DFT results

At the DFT-r2SCAN level, tetragonal Bi3Pd12Mg (space group No. 123) shows an absorptive part ε2 of the interband dielectric function averaged from 800 to 2500 nm of 46.
At the DFT-r2SCAN level, tetragonal Ga2Ir2CoMn2V (space group No. 115) shows an absorptive part ε2 of the interband dielectric function averaged from 800 to 2500 nm of 28.
According to r²SCAN+rVV10, rhombohedral SnGaSe (space group No. 166) has an absorptive part ε2 of the interband dielectric function averaged from 800 to 2500 nm of 5.3.
At the DFT-r2SCAN level, Sr3CaPd8 (space group R3m) shows an absorptive part ε2 of the interband dielectric function averaged from 800 to 2500 nm of 30.
At the DFT-r2SCAN level, HfPt8 (space group I4/mmm) shows an absorptive part ε2 of the interband dielectric function averaged from 800 to 2500 nm of 51.
According to DFT-r2SCAN, hexagonal RuCoTa (space group No. 194) has an absorptive part ε2 of the interband dielectric function averaged from 800 to 2500 nm of 32.
According to DFT-r2SCAN, tetragonal Zr2GeAs3 (space group No. 115) has an absorptive part ε2 of the interband dielectric function averaged from 800 to 2500 nm of 24.
According to DFT-r2SCAN, rhombohedral Rh3ScSi7 (space group No. 167) has an absorptive part ε2 of the interband dielectric function averaged from 800 to 2500 nm of 16.
According to DFT-r2SCAN, rhombohedral Ga4Ir2RhSr (space group No. 166) has an absorptive part ε2 of the interband dielectric function averaged from 800 to 2500 nm of 27.
According to DFT-r2SCAN, tetragonal GaV2Ta (space group No. 123) has an absorptive part ε2 of the interband dielectric function averaged from 800 to 2500 nm of 30.
At the DFT-r2SCAN level, rhombohedral Sc8As3Te4Se (space group No. 166) shows an absorptive part ε2 of the interband dielectric function averaged from 800 to 2500 nm of 8.3.
According to DFT-r2SCAN, hexagonal Al3AuNb2 (space group No. 194) has an absorptive part ε2 of the interband dielectric function averaged from 800 to 2500 nm of 37.
According to DFT-r2SCAN, tetragonal SnRu5Zr4 (space group No. 123) has an absorptive part ε2 of the interband dielectric function averaged from 800 to 2500 nm of 33.
According to DFT-r2SCAN, orthorhombic PtIrHf2 (space group No. 63) has an absorptive part ε2 of the interband dielectric function averaged from 800 to 2500 nm of 31.
According to DFT-r2SCAN, monoclinic AuSe (space group No. 15) has an absorptive part ε2 of the interband dielectric function averaged from 800 to 2500 nm of 8.2.
According to DFT-r2SCAN, orthorhombic Al2ZnLa (space group No. 62) has an absorptive part ε2 of the interband dielectric function averaged from 800 to 2500 nm of 26.
At the DFT-r2SCAN level, tetragonal Zn5Ca2Si3 (space group No. 99) shows an absorptive part ε2 of the interband dielectric function averaged from 800 to 2500 nm of 16.
At the DFT-r2SCAN level, ScZr2ZnO (space group P4/mmm) shows an absorptive part ε2 of the interband dielectric function averaged from 800 to 2500 nm of 25.
At the DFT-r2SCAN level, Sc2Cu5Al5 (space group Pmmm) shows an absorptive part ε2 of the interband dielectric function averaged from 800 to 2500 nm of 21.
According to DFT-r2SCAN, orthorhombic Al9Pd2Ba3 (space group No. 71) has an absorptive part ε2 of the interband dielectric function averaged from 800 to 2500 nm of 29.
According to r²SCAN+rVV10, rhombohedral Nb2CSe2 (space group No. 166) has an absorptive part ε2 of the interband dielectric function averaged from 800 to 2500 nm of 21.
According to DFT-r2SCAN, monoclinic NiY4S3 (space group No. 13) has an absorptive part ε2 of the interband dielectric function averaged from 800 to 2500 nm of 24.
At the DFT-r2SCAN level, orthorhombic Nb3TiC4 (space group No. 65) shows an absorptive part ε2 of the interband dielectric function averaged from 800 to 2500 nm of 11.
At the DFT-r2SCAN level, orthorhombic Pd2MoTi3 (space group No. 65) shows an absorptive part ε2 of the interband dielectric function averaged from 800 to 2500 nm of 38.
According to r²SCAN+rVV10, monoclinic RhLa4PTe2 (space group No. 10) has an absorptive part ε2 of the interband dielectric function averaged from 800 to 2500 nm of 8.0.
At the DFT-r2SCAN level, orthorhombic Pt2Ru3Y8 (space group No. 65) shows an absorptive part ε2 of the interband dielectric function averaged from 800 to 2500 nm of 32.
According to DFT-r2SCAN, hexagonal Pb3Zr5 (space group No. 193) has an absorptive part ε2 of the interband dielectric function averaged from 800 to 2500 nm of 26.
According to DFT-r2SCAN, tetragonal BiZnPt5 (space group No. 123) has an absorptive part ε2 of the interband dielectric function averaged from 800 to 2500 nm of 59.
At the DFT-r2SCAN level, monoclinic Ag2Pt5Pd4 (space group No. 12) shows an absorptive part ε2 of the interband dielectric function averaged from 800 to 2500 nm of 70.
According to DFT-r2SCAN, orthorhombic Nb2HfC2 (space group No. 71) has an absorptive part ε2 of the interband dielectric function averaged from 800 to 2500 nm of 23.
At the DFT-r2SCAN level, TiMoB (space group Cmcm) shows an absorptive part ε2 of the interband dielectric function averaged from 800 to 2500 nm of 30.
At the r²SCAN+rVV10 level, rhombohedral ScLaTe2 (space group No. 166) shows an absorptive part ε2 of the interband dielectric function averaged from 800 to 2500 nm of 6.4.